DFT results

Li4Mg4As3P [P-43m] / MACE-MPA-0 (machine-learned potential) / unit-cell volume: 234.3 Å³ / number of formula units Z: 1 / volume per atom: 19.52 Å³
Nb3Zn2In [P4/mmm] / r2SCAN+SOC / volume of the conventional unit cell: 102.2 Å³ / number of formula units Z: 1